Simulation summary

At the DFT (r2SCAN) level, UCa3O6 [P2_1/c] shows a hole mass (at 11° from [10−1]) of 1.9 m_e, a hole mass (along b) of 2.3 m_e and a hole mass (at 25° from [101]) of 8.5 m_e.

At the DFT (PBEsol) level, TaAu5 [C2/m] (at 3 GPa) shows a volume of 17 Å³/atom.

According to DFT (r2SCAN), Ag4B9Se9 [P-1] has an electrons per atom (filled shells, Ag 4d) of 9.9, a band centre from the valence band top (filled shells, Ag 4d) of -3.62 eV, an electrons per atom (filled shells, B 2p) of 2.4, an electrons per atom (filled shells, Se 4p) of 4.3 and a band centre from the valence band top (filled shells, Se 4p) of -3.19 eV.

At the WC level, a neutral P-on-Al antisite in In3AlN2P2 [Pmm2] (32-atom cell, from the pure elements) (remark: doubtful: it includes the strain energy of another functional's geometry) shows a formation energy of 1.7 eV.

At the DFT (r2SCAN) level, ZrHf3O8 [I-42m] (-2% (001) biaxial strain) (remark: without LO-TO splitting) shows a highest zone-center phonon of 753 cm-1.

At the r2SCAN+rVV10 level, RhKH2F8 [P-1] shows a mean Bader charge (K) of 0.92 e, a mean Bader charge (Rh) of 2.29 e, a mean Bader charge (H) of 0.75 e and a mean Bader charge (F) of -0.59 e.

According to r2SCAN+DMFT at 600 K, paramagnetic, VHf4O8 [Pmmn] (double counting: following, bands: r2scan, kelvin: 600) has a paramagnet's gap by DMFT of 0.0 eV, a lasting local moment by DMFT of 0.60 μB and an instantaneous local moment by DMFT of 1.99 μB.

According to r2SCAN + SOC, MnZrSi [Pnma] has an orbital moments (spins along a, Zr) of -0.004 μB.

According to DFT (r2SCAN), Cu2MnGeTe2S2 [C2] (at 300 K) has a frequency below which heat is carried (50%) of 32 cm-1 and a frequency below which heat is carried (90%) of 57 cm-1.

According to r2SCAN+U+rVV10, Mn2BiCl8 [P-1] has a quadrupole coupling size (Mn) of 10.8 MHz and a highest NQR line (Mn) of 3.16 MHz.

At the DFT (r2SCAN) level, Ag5PS4Br2 [Amm2] shows an electron density of states mass of 0.25 m_e, an effective density of conduction states at 300 K of 3e+18 per cm³, a distance to the next conduction band of 1.35 eV, a hole mass of 1.6 m_e, a hole density of states mass of 3.2 m_e and an effective density of valence states at 300 K of 1.4e+20 per cm³.

At the PET-OMat-S (machine-learned potential) level, AuMn2C [C2/m] shows a volume of 12 Å³/atom.

At the DFT (r2SCAN) level, tetragonal spinel LiZnNbO4 [P4322] shows an energy above hull of 0.0 meV/atom, a cohesive energy of 5.44 eV/atom and a density of 4.94 g/cm³.

According to r2SCAN+rVV10, Fm-3m Rh(100) deposited on Pm-3m PrHg(100), lattice match 3 has a work of separation of 4.39 J/m², a shortest distance across of 2.91 Å and a contact potential of 1.95 eV.

At the DFT (r2SCAN) level, MgPt6Zn5 [Immm] shows a mean Bader basin volume (Mg) of 4.9 Å³, a mean Bader basin volume (Pt) of 19.2 Å³ and a mean Bader basin volume (Zn) of 10.3 Å³.

At the DFT (r2SCAN) level, Nb2Sn2O7 [C2] shows a density of 5.69 g/cm³ and a cohesive energy of 5.86 eV/atom.

According to DFT (r2SCAN), RhLaGe [I4_1md] (remark: metallic, and in good metals electrons carry most of the heat) has an electronic thermal conductivity by Wiedemann Franz at 300 K of 4.4 W/(m K), a bulk over shear modulus of 4.55, a longitudinal sound speed of 4.15 km/s, a transverse sound speed of 1.71 km/s, a mean sound speed of 1.94 km/s, a Debye temperature of 204 K and a minimum lattice thermal conductivity of 0.53 W/(m K).

At the DFT (r2SCAN) level, In2Ir2Mg3 [R-3m] shows a shear modulus of 27.9 GPa, a Young's modulus of 76.7 GPa, a Poisson ratio of 0.37, a density of 8.71 g/cm³, a hydrostatic bulk modulus of 96.9 GPa and a universal anisotropy index of 1.6.

According to DFT (r2SCAN), TiCrAgS4 [P2/m] has a Neel temperature of 59 K, a mean field temperature of 83 K, a Curie Weiss temperature of -28 K, a magnon bandwidth of 23 meV, a fastest magnon speed of 7.7 km/s and a slowest magnon speed of 4.3 km/s.

At the r2SCAN + SOC level, MoCoNi6 [Amm2] shows a magnetic hardness parameter of 1.17, a bound on the energy product of 24 kJ/m³ and a spin magnetisation of 0.35 T.

At the DFT (r2SCAN) level, InAuTa6 [F4_132] shows a volume of 18 Å³/atom.

At the r2SCAN+U level, Ni3MgLi4O8 [P2/c] shows a formation energy of -1.7 eV/atom.

According to r2SCAN+rVV10, Sn2TeS6 [P-31m] has a nearest neighbours (Sn–S) of 2.58 Å and a nearest neighbours (Te–S) of 2.67 Å.

At the hybrid DFT (HSE06) level, CrMnO3 [P-1] shows a sizes of the largest moments within atomic spheres (Mn) of 3.29 μB and a sizes of the largest moments within atomic spheres (Cr) of 2.41 μB.

According to hybrid DFT (HSE06), WCaO4 [I4_1/a] (external pressure of 6 GPa) has a lowest optical phonon at the zone centre (negative if imaginary) of 81.19 cm⁻¹.

At the DFT (r2SCAN) level, Au4Pd7Zr [P-1] shows a field gradient Vzz (Zr) of 3.03 ×10²¹ V/m², a field gradient's asymmetry (Zr) of 0.28, a quadrupole coupling size (Zr) of 12.9 MHz and a highest NQR line (Zr) of 3.81 MHz.

According to DFT (PBEsol), GaAlIn2P2Sb2 [Cm] has a volume of 27 Å³/atom.

According to r2SCAN+rVV10, PaCa2K3Se6 [C2/m] has a hole mass (at 7° from the normal to the bc plane) of 2.6 m_e, a hole mass (along b) of 3.4 m_e and a hole mass (at 7° from c) of 12 m_e.

At the r2SCAN+rVV10 level, C7H7N2NdO8 [P-1] (remark: 4f levels left out) shows an energy above hull of 147 meV/atom and a density of 2.61 g/cm³.

At the DFT (r2SCAN) level, Mn2LaGe2 [I4/mmm] shows a bulk modulus of 79 GPa.

According to DFT (r2SCAN), Mn6SmGe6 [P6/mmm] has an elastic constant (C11) of 250 GPa, an elastic constant (C12) of 63.5 GPa, an elastic constant (C13) of 54.5 GPa, an elastic constant (C33) of 313 GPa and an elastic constant (C44) of 79.5 GPa.

According to DFT (r2SCAN), Ga4Zn3NiSr2 [P-4m2] has a reflectance (450 nm) of 54 %, a reflectance (550 nm) of 54 %, a reflectance (633 nm) of 65 % and a reflectance (650 nm) of 66 %.